Calculated properties

MgAu (space group No. 160), no spin by r²SCAN -> ρ_calc 10.26 g cm⁻³, cohesive energy of the solid 3.15 eV atom⁻¹, D(E_F) 0.275 per eV per atom
MoMn3B4 (space group Pm) by r²SCAN -> computed band-gap energy 0.00 eV